First-principles data

| Compound | Symmetry | System | experiment | Theory | Result |
|---|---|---|---|---|---|
| TiMoP2 | P63/mmc | - | - | PBEsol+DMFT | Sommerfeld parameter γ 5.180 mJ/(mol K²) |
| L12 lanthanum tristannide | Pm-3m | - | Sommerfeld coefficient = 11.6 mJ/(mol K²) | DFT-r2SCAN | superconducting pairing gap 1.1 meV; relative spread of the superconducting gap 23 %; superconducting London penetration depth 40 nm; superconducting coherence length 83 nm; renormalized Sommerfeld coefficient γ0(1 + λep) 13 mJ/(K² mol of formula units); Fermi-level density of states g(EF) summed over spin 0.65 per eV per atom |
| Ir4RhFe | Pmmm | - | - | DFT-r2SCAN | E_hull 47 meV per atom; E_coh 6.48 eV per atom; total DOS at the Fermi energy 0.90 per eV per atom; bare electronic specific heat coefficient γ 12.78 mJ/(mol K²); density ρ 18.6 g/cm^3; formation energy with SOC -0.054 eV per atom |
| Mn3CaGe2 | P6_3/mmc | - | - | DFT-r2SCAN | E_hull 62 meV per atom; E_coh 3.62 eV per atom; total DOS at the Fermi energy 0.46 per eV per atom; bare electronic specific heat coefficient γ 6.48 mJ/(mol K²); density ρ 5.21 g/cm^3 |
| Sr6ScGaB6O18 | R-3 | - | - | harmonic phonons in HSE06 (as a correction to r²SCAN's) | vibrational entropy at 298 K (HSE06) 582 J/(mol K); isochoric phonon heat capacity at 298 K (harmonic, HSE06 hybrid functional) 538 J/(mol K); HSE06 ratio of the top to the bottom of the first phonon gap (1 if gapless) 1.02; highest Γ-point phonon frequency without LO-TO splitting (HSE06) 1343 cm-1; minimum phonon frequency ω_min from the HSE06 hybrid functional (negative if imaginary, otherwise 0) 0 cm-1; wavenumber of the lowest-lying q = 0 optical phonon at the HSE06 level (negative for an unstable mode) 98 cm-1 |
| Cu3BiO4 | Pm-3n | - | - | DFT-r2SCAN | E_hull 125 meV per atom; E_coh 3.93 eV per atom; total DOS at the Fermi energy 0.33 per eV per atom; bare electronic specific heat coefficient γ 6.24 mJ/(mol K²); density ρ 8.32 g/cm^3; formation energy with SOC -0.707 eV per atom |
| Al3GaIn4Ba2 | P-4m2 | - | - | DFT-r2SCAN | E_hull 37 meV per atom; E_coh 3.13 eV per atom; total DOS at the Fermi energy 0.25 per eV per atom; bare electronic specific heat coefficient γ 5.9 mJ/(mol K²); density ρ 5.51 g/cm^3 |
| RhFeBaP2 | I-4m2 | - | - | PBEsol+DMFT | Sommerfeld parameter γ 5.570 mJ/(mol K²) |
| U2YPmP4 | P2/m | - | - | DFT-r2SCAN | E_hull 0.0 meV per atom; total DOS at the Fermi energy 0.32 per eV per atom; bare electronic specific heat coefficient γ 6.08 mJ/(mol K²); density ρ 7.38 g/cm^3; M_tot (excl. 4f) 0.00 μB per formula unit |
| RhMg | R-3m | - | - | PET-OMAD-S (machine-learned potential) | orientation-averaged linear thermal expansion coefficient αL(300 K) 12.58 ppm/°C; Gruneisen gamma at 300 K 1.779; Cp at 300 K 46.36 J/(mol K); third-law entropy at 298.15 K 58.86 J/(mol K) |
| YPd2Ga3 | Cmcm | - | - | DFT-r2SCAN | E_hull 85 meV per atom; E_coh 4.18 eV per atom; total DOS at the Fermi energy 0.51 per eV per atom; bare electronic specific heat coefficient γ 7.14 mJ/(mol K²); density ρ 7.98 g/cm^3 |
| Cu2Cd4S5O | C2/m | on the lattice of Ca4Cu2S5O | - | PBEsol+DMFT | Sommerfeld parameter γ 1.75 mJ/(mol K²) |